Computed values

We ran r2SCAN and r2SCAN+rVV10 on Sc$_{2}$SrSe$_{4}$ (Cmcm) and found that its static dielectric constant is 21.6.
When Mo$_{2}$Cs$_{3}$Br$_{9}$ (P6$_{3}$/mmc) is calculated with r2SCAN+U+rVV10 and HSE06, the static dielectric constant is 5.7.